{"formula": "SrMgSn2Se4", "sg": "Cmmm", "case": "+1.5% biaxial strain in the (100) plane", "xc": "r2SCAN", "maximum distance from Sn to its first-shell neighbors [Å]": 3.025, "out-of-plane strain normal to (100) [%]": -1.063}